At the r²SCAN level, CaNiAl4 in Cmcm shows a cell volume of 418.3 Å³ and a number of formula units Z of 4. According to PET-OMat-S (machine-learned potential), MnCo2Ni in Pmm2, #25 has a unit cell volume of 44.19 Å³, a number of atoms in the cell of 4 and a volume per atom of 11.05 Å³. According to PBE0, Mg2Ti3O8 in P-1 has a unit cell volume (26 atoms) of 273.5 Å³. According to PBE+rVV10L, MnPd in P4/mmm, #123 has a unit cell volume (Z = 1) of 28.99 Å³ and a volume per atom of 14.50 Å³. At the r²SCAN level, ZrTaBC in Cmcm, #63 shows a volume of the conventional unit cell (16 atoms) of 196.2 Å³. According to r²SCAN, KIr2Ge2 in I4/mmm, #139 has a unit-cell volume of 197.4 Å³ and a number of atoms in the cell of 10. According to r²SCAN, Os2GaAl3 in Amm2, #38 has a volume of the conventional unit cell of 166.1 Å³, a number of formula units Z of 2 and a volume per atom of 13.84 Å³. According to DFT-LDA, ScTi2InC in P4/mmm, #123 has a conventional cell volume (Z = 1) of 77.23 Å³.